compound  space group  functional  result
GeIn2MgN4  I-42m, #121  r2SCAN  effective mass of conduction electrons within the a–b plane 0.14 mₑ; electron effective mass along c 0.17 mₑ
O3Sm2  C2/m, #12  r2SCAN  effective mass of electrons at an angle of 15° to [10−1] 0.76 mₑ; effective mass of electrons at an angle of 12° to [101] 1.6 mₑ; electron effective mass along the b axis 2.4 mₑ
CuO6ReSr2  C2/m, #12  r2SCAN  electron effective mass along the b axis 1.1 mₑ; m_n* at 8° to the bc-plane normal 1.5 mₑ; electron effective mass at 8° from the c axis 2.5 mₑ
C14H15Cl2N3Zn  P-1, #2  r²SCAN+rVV10  m_n* at 21° to the bc-plane normal 3.1 mₑ; m_e* at 21° from b 14 mₑ
F5Rb2Rh  P4/mmm, #123  r2SCAN  effective mass of conduction electrons within the a–b plane 22 mₑ; electron effective mass along c 0.27 mₑ
BaF5Mo  P2_12_12_1, #19  r²SCAN+U  electron effective mass along the b axis 3.2 mₑ; electron effective mass along c 5.2 mₑ; effective electron mass in the a direction 7.3 mₑ
SrLaReN4  P21/m  r2SCAN  electron effective mass at 4° from the c axis 0.88 mₑ; electron effective mass along the b axis 0.93 mₑ; m_n* at 4° to the bc-plane normal 5.7 mₑ
Cl2IIn  C2/m, #12  r²SCAN+rVV10  effective electron mass m*_e (∥ [101]) 0.80 mₑ; effective electron mass m*_e (∥ [10−1]) 1.1 mₑ; electron effective mass along the b axis 2.1 mₑ
KMnF4·H2O  C2/c  r²SCAN+U  electron effective mass along the b axis 8.3 mₑ
AlF9Sc2  P-3m1, #164  r2SCAN  effective mass of conduction electrons within the a–b plane 3.9 mₑ; electron effective mass along c 10 mₑ
C19H12CoN4O4  Cc, #9  r²SCAN+rVV10  electron effective mass at 5° from the c axis 1.9 mₑ; m_n* at 5° to the bc-plane normal 5.5 mₑ; electron effective mass along the b axis 8.2 mₑ
AgCl6KTl  C2, #5  r²SCAN+rVV10  electron effective mass along the b axis 5.3 mₑ; electron mass 8° off the ab-plane normal 26 mₑ